DFT results

* PdTeO3 (P21/m), sheet, 2 layers: mTASK VBM depth below vacuum 4.33 eV
* Tl2Te3 (thallium telluride) (C2/c), (10-1) surface plane, Te-terminated, with Tl beneath, from the bulk band edges: hybrid DFT (HSE06) VBM depth below vacuum 4.85 eV
* Ga3N2P(100) surface (Imm2), d_slab = 10.2 Å: r2SCAN+D3(BJ) VBM depth below vacuum 5.65 eV
* RbIO3 (R3m), (11-20) surface: r2SCAN+rVV10 VBM depth below vacuum 6.33 eV
* MgTe2O5(001) surface (Pbcn), Te-terminated, with O beneath, from the bulk band edges: DFT (r2SCAN) VBM depth below vacuum 4.72 eV
* Mg2Cd3Se5 (magnesium cadmium selenide) (I-4m2), (001) surface plane, terminated by a half-occupied layer of Cd, with Se and Cd beneath, from the bulk band edges: hybrid DFT (HSE06) VBM depth below vacuum 6.12 eV
* SrNiH6 (R-3m), (11-20) surface, 9.3 Å film: DFT (PBEsol) VBM depth below vacuum 5.35 eV
* orthorhombic Lu2W3O12(100) surface: DFT (r2SCAN) VBM depth below vacuum 8.29 eV
* MgB2C2 (Pnnm), (100) surface: DFT (r2SCAN) VBM depth below vacuum 2.51 eV
* In3Al2N2P3 (R3m), (11-20) surface, 5.7 Å film: DFT (PBEsol) VBM depth below vacuum 5.31 eV
* MnTcO3 (manganese technetium oxide) (R3c), (11-20) surface plane: r2SCAN+U VBM depth below vacuum 5.06 eV
* 6H-perovskite Ba3MgSb2O9(10-10) surface, terminated by Ba2O2 (out of Ba2Sb2O2), with 2 O, 2 Sb (out of Ba2Sb2O2) and 4 O beneath, from the bulk band edges: DFT (r2SCAN) VBM depth below vacuum 4.79 eV
* perovskite LaRhO3(100) surface, terminated by 2 O, with La beneath, from the bulk band edges: DFT (r2SCAN) VBM depth below vacuum 4.48 eV
* Ba4RuIr2O10 (Cmc21), (010) surface, ending in 2 O over 2 Ba and RuIrO2, from the bulk band edges: hybrid DFT (HSE06) VBM depth below vacuum 3.20 eV
* Ge2SeTe, freestanding sheet: DFT-LDA VBM depth below vacuum 4.56 eV
* PbNi6Mn2Te3O18(11-20) surface (P63/m): r2SCAN+U VBM depth below vacuum 5.50 eV